Simulation summary

HSE06 predicts that LuInSe2 in No. 160 has a conventional cell volume (hexagonal axes) of 335.1 Å³ and a number of atoms in the cell of 12.